Computed values

| Formula | Symmetry | Case | Functional | Remark | Result |
|---|---|---|---|---|---|
| Mg3RhPd2Ga3 | P-62m | Li at the Mg position, site fraction 1/9 | TM | - | DOS within ~0.4 eV of E_F 0.422 states/eV per atom |
| YCuBC | P4/nmm | Mn at the Cu position, site fraction 1/8 | PBEsol | - | DOS within ~0.4 eV of E_F 0.297 states/eV per atom |
| Pt2AuSn4 | R-3m | In substituting for Sn (6-fold site), 1 in 16 | optB88-vdW | - | DOS within ~0.4 eV of E_F 0.342 states/eV per atom |
| CaMgAl4 | F-43m | Y at the Ca position, site fraction 1/8 | vdW-DF-cx | doubtful | DOS within ~0.4 eV of E_F 0.548 states/eV per atom |
| Ti2PSb | P63/mmc | Cd at the Sb position, Cd doping level: 12.5% | MS-B86bl | - | DOS within ~0.4 eV of E_F 0.539 states/eV per atom |
| Mg2Pt9Pd | P4/mmm | - | rev-vdW-DF2 | - | DOS within ~0.4 eV of E_F 0.893 states/eV per atom |
| PdAu14In | Amm2 | neutral H at an interstitial site, calculated in a cell of 32 atoms | r2SCAN+SOC | - | DOS within ~0.4 eV of E_F 0.286 states/eV per atom |
| CaRhSiN | P4/nmm | neutral Si vacancy, calculated in a cell of 32 atoms | HISS | - | DOS within ~0.4 eV of E_F 0.080 states/eV per atom |
| Ba2AgZn3Sb4 | C222 | - | r2SCAN | - | DOS within ~0.4 eV of E_F 0.225 states/eV per atom |
| tetragonal Cr2B | - | Cl at the B position, site fraction 1/8 | SG4 | - | DOS within ~0.4 eV of E_F 0.871 states/eV per atom |
| Ta2Co | I4/mcm | - | r2SCAN | - | DOS within ~0.4 eV of E_F 0.872 states/eV per atom |
| TaNbCo4 | Pmma | (2,2) superlattice | TM | - | DOS within ~0.4 eV of E_F 1.451 states/eV per atom |
| PdZn7 | Fm-3m | Li at the Pd position, site fraction 1/4 | LDA | - | DOS within ~0.4 eV of E_F 0.284 states/eV per atom |
| Ba4V2Se5S3 | P1 | - | vdW-DF2 | - | DOS within ~0.4 eV of E_F 0.395 states/eV per atom; DOS spin polarization near E_F 94.58 %; maximum spin magnetic moment on a single atom 0.936 μB |
| In3AuAl2Sb6 | Pmm2 | - | r2SCAN | - | DOS within ~0.4 eV of E_F 0.343 states/eV per atom |
| Mn2V3O8 | C2/m | Bi at the Mn position, site fraction 1/4 | HSE06 | - | DOS within ~0.4 eV of E_F 0.001 states/eV per atom; total spin magnetic moment of the cell 22 μB; maximum spin magnetic moment on a single atom 4.388 μB |
| La6As2S | C2/m | - | r2SCAN | - | DOS within ~0.4 eV of E_F 0.961 states/eV per atom; VRH shear modulus G 22.01 GPa; E_Hill 57.08 GPa; isotropic Poisson ratio (VRH) 0.296; longitudinal sound velocity v_l (polycrystalline) 3.532 km/s; transverse elastic wave velocity in the polycrystal 1.900 km/s |
| NbCoAl | I4mm | - | HSE06 | - | DOS within ~0.4 eV of E_F 0.339 states/eV per atom; DOS spin polarization near E_F -5.11 %; maximum spin magnetic moment on a single atom 1.782 μB |
| AgSO4 | P-1 | +3% biaxial strain in the (010) plane, other dimensions held | WC | - | DOS within ~0.4 eV of E_F 0.330 states/eV per atom; strain energy E_s 4.693 meV atom⁻¹; average in-plane stress (tensile positive) 1.740 GPa |
| Ag2Au2SnSb | P4mm | - | WC | - | DOS within ~0.4 eV of E_F 0.322 states/eV per atom |
| TaSe2 | R-3m | - | r2SCAN-L | - | DOS within ~0.4 eV of E_F 0.491 states/eV per atom |
| Ti2WCu | P4/mmm | neutral Ti-on-Cu antisite, calculated in a cell of 32 atoms | r2SCAN | - | DOS within ~0.4 eV of E_F 0.965 states/eV per atom |
| FeAl6Ge2 | P31m | Pb at the Ge position, site fraction 1/12 | PBEsol | doubtful: the cells may differ in a second way, such as a distortion that only some of them made, so their differences needn't come from the stated change | DOS within ~0.4 eV of E_F 0.289 states/eV per atom |
| Hf2GaBi3 | P-4m2 | neutral O at an interstitial site, calculated in a cell of 24 atoms | optPBE-vdW | - | DOS within ~0.4 eV of E_F 0.462 states/eV per atom |